| compound | space group | method | remark | net magnetic moment μ [μB/atom] |
|---|---|---|---|---|
| indium(I) sulfide | #164 | r2SCAN+rVV10 | - | 0.00 |
| Ce2Rh2In | #127 | DFT (r2SCAN) | - | 0.09 |
| KLa2FeO4 | P-6m2 | r2SCAN+U | - | 0.00 |
| Ni2PdSi | #140 | DFT (PBE) | - | 0.00 |
| Ba4SnI5 | C2/m | r2SCAN+rVV10 | - | 0.00 |
| MgH(BH4) | #156 | r2SCANh | - | 0.00 |
| LiLa2SbO6 | #12 | DFT (r2SCAN) | - | 0.00 |
| Fe3Cr3S8 | #166 | DFT (r2SCAN) | - | 0.29 |
| NaMn2F6 | P321 | DFT (r2SCAN) | - | 1.00 |
| Ba2Ni2S | #194 | DFT (r2SCAN) | - | 0.00 |
| Li3CoH6 | #148 | DFT (PBE) | - | 0.00 |
| LiScMgSb2 | #156 | DFT (r2SCAN) | - | 0.00 |
| titanium monosilicide | #65 | DFT (r2SCAN) | - | 0.00 |
| CuBe2O2F | #36 | DFT (r2SCAN) | - | 0.00 |
| YNiAs | #194 | DFT (PBE) | - | 0.00 |
| HfVW | P3m1 | DFT (PBE) | - | 0.00 |
| PmMgAg2 | #225 | DFT (PBEsol) | 4f moments left out | 0.00 |
| lithium thioantimonate | #121 | hybrid DFT (HSE06) | - | 0.00 |
| NOF3 | R3m | r2SCAN+D4 | - | 0.00 |
| K4CaTe3 | I4/mcm | DFT (PBE) | - | 0.00 |
| NaInSe2 | #166 | r2SCANh | - | 0.00 |
| KCuAu2S2 | #13 | DFT (r2SCAN) | - | 0.00 |
| LaZnSbO | #129 | r2SCAN+rVV10 | - | 0.00 |
| NaCu4S4 | C2/m | DFT (r2SCAN) | - | 0.00 |
| Tl4CaO3 | #156 | r2SCAN+rVV10 | - | 0.00 |
| BaAg2Tl | #51 | DFT (PBEsol) | - | 0.00 |
| lithium trifluoroberyllate | #69 | r2SCAN+rVV10 | - | 0.00 |
| zircon-type terbium chromate(V) | - | DFT (PBE) | 4f moments left out | 0.17 |
| Ba3BiP | P-6m2 | r2SCANh | - | 0.00 |
| K2NaMoO3F3 | #102 | DFT (r2SCAN) | - | 0.00 |
| KSr2Ta3O10 | #38 | hybrid DFT (HSE06) | - | 0.00 |
| La2Hg6Cd8Zn3 | #166 | DFT (r2SCAN) | - | 0.00 |